PBE+D3(BJ) run on HfSnS3Se (Cm) finished: volume of the conventional unit cell (12 atoms) = 276.7 Å³, volume per atom = 23.06 Å³
r²SCAN run on orthorhombic Th2SiGeSe2 (Immm, no. 71) finished: volume of the conventional unit cell (12 atoms) = 287.6 Å³
r²SCAN run on Zr2PdCu3Al2 (P3m1) finished: volume of the conventional unit cell = 126.2 Å³, number of atoms in the cell = 8, volume per atom = 15.77 Å³
PET-MAD-S 1.6 (machine-learned potential) run on trigonal Cd5HgS2Te4 (P3m1, no. 156) finished: volume of the conventional unit cell (Z = 1) = 381.6 Å³, volume per atom = 31.80 Å³
r²SCAN run on monoclinic GaErCs2Br6 (P2_1/c, no. 14) finished: volume of the conventional unit cell (20 atoms) = 759.2 Å³, volume per atom = 37.96 Å³
LDA run on antifluorite K2Se finished: volume of the conventional unit cell (12 atoms) = 414.0 Å³
HSE06 run on Ta3Cr4 (I4/mmm) finished: volume of the conventional unit cell = 197.4 Å³, number of formula units Z = 2
GFN1-xTB (tight binding) run on cubic NiCo3Si8 (Pm-3m, no. 221) finished: volume of the conventional unit cell = 166.7 Å³, number of formula units Z = 1
r²SCAN run on trigonal ThNa2P2 (P-3m1, no. 164) finished: volume of the conventional unit cell (5 atoms) = 122.8 Å³
rigid-ion Morse (force field) run on Mg2ZnO3 (Immm) finished: volume of the conventional unit cell = 112.4 Å³, number of formula units Z = 2, volume per atom = 9.367 Å³
r²SCAN+rVV10 run on monoclinic ordered TlI0.75Br0.25 (P2/c, no. 13) finished: volume of the conventional unit cell (16 atoms) = 648.3 Å³
AM05 run on monoclinic Ag2RuO2F4 (C2/m, no. 12) finished: volume of the conventional unit cell = 308.6 Å³, number of formula units Z = 2
r²SCAN run on monoclinic Cs2FrI3Br6 (C2/m, no. 12) finished: volume of the conventional unit cell = 989.3 Å³, number of formula units Z = 2
HSE06 run on tetragonal Zn3MgSe4 (I-42m, no. 121) finished: volume of the conventional unit cell = 383.2 Å³, number of formula units Z = 2, volume per atom = 23.95 Å³
PET-OMAD-S (machine-learned potential) run on Ca2AgAuAs2 (Pmmn) finished: volume of the conventional unit cell = 260.5 Å³, number of atoms in the cell = 12
LDA run on hcp Ni (P63/mmc) finished: volume of the conventional unit cell = 20.05 Å³, number of atoms in the cell = 2
r²SCAN+rVV10 run on monoclinic CuTe2Cl (P2_1/c, no. 14) finished: volume of the conventional unit cell (Z = 4) = 435.8 Å³
r²SCAN run on monoclinic Ce4SrBa2RaAs8 (C2/m, no. 12) finished: volume of the conventional unit cell (32 atoms) = 990.4 Å³, volume per atom = 30.95 Å³
PBEsol run on tetragonal Ga2BeSiN4 (I-42m, no. 121) finished: volume of the conventional unit cell = 156.9 Å³, number of atoms in the cell = 16
MACE-MPA-0 (machine-learned potential) run on rhombohedral ScGa3O6 (R-3, no. 148) finished: volume of the conventional unit cell (hexagonal axes, 60 atoms) = 651.4 Å³
PBE run on tetragonal CoHf4Sb2 (I4/mcm, no. 140) finished: volume of the conventional unit cell = 607.3 Å³, number of formula units Z = 4, volume per atom = 21.69 Å³
PBEsol run on tetragonal CuY3O (P4/mbm, no. 127) finished: volume of the conventional unit cell = 197.1 Å³, number of atoms in the cell = 10
r²SCAN run on rhombohedral Al3Zr2Mg (R-3m, no. 166) finished: volume of the conventional unit cell (hexagonal axes) = 333.4 Å³, number of formula units Z = 3, volume per atom = 18.52 Å³
AM05 run on monoclinic BiSb (P2/c, no. 13) finished: volume of the conventional unit cell = 267.7 Å³, number of atoms in the cell = 8